Calculated properties

| formula | symmetry | theory | conventional cell volume (4 atoms) [Å³] |
|---|---|---|---|
| trigonal ordered In<sub>0.5</sub>Ga<sub>0.5</sub>N | P3m1 | optB88-vdW | 56.33 |